{"compound": "MgHgPt3Si", "space_group": "R3m", "method": "PBEsol", "unit cell volume (hexagonal axes) [Å³]": 292.0, "number of formula units Z": 3}
{"compound": "GeSi7C8", "space_group": "P-4m2", "method": "HSE06", "volume of the conventional unit cell [Å³]": 167.5, "number of atoms in the cell": 16}
{"compound": "ordered W0.5Mo1.5N3", "space_group": "P63/mcm", "method": "r2SCAN", "unit cell volume (20 atoms) [Å³]": 214.2, "volume per atom [Å³]": 10.71}
{"compound": "hafnium iridium silicide Hf4Ir7Si6", "space_group": "Im-3m", "method": "r2SCAN", "conventional cell volume [Å³]": 516.8, "number of formula units Z": 2}
{"compound": "intermetallic Co6Ni5Rh", "space_group": "Cmmm", "method": "r2SCAN", "volume of the unit cell (Z = 2) [Å³]": 263.8}
{"compound": "Al4NP2As", "space_group": "Pmm2", "method": "GFN1-xTB (tight binding)", "unit cell volume [Å³]": 151.1, "number of atoms in the cell": 8}
{"compound": "intermetallic VFeCoPt", "space_group": "Pmmm", "method": "PBEsol", "remark": "doubtful", "unit cell volume (4 atoms) [Å³]": 48.44}
{"compound": "intermetallic MnFeNi2", "space_group": "P4/mmm", "method": "PBEsol", "remark": "not the ground state", "volume of the conventional unit cell (Z = 1) [Å³]": 42.95, "volume per atom [Å³]": 10.74}